First-principles data

r2SCAN+U gives K$_{2}$CeAlSi$_{4}$O$_{12}$ [No. 15] a Bader volume averaged over K sites of 22.0 Å³, a Bader volume averaged over Ce sites of 17.9 Å³, a Bader volume averaged over Al sites of 3.5 Å³, a Bader volume averaged over Si sites of 2.8 Å³ and a Bader volume averaged over O sites of 18.3 Å³.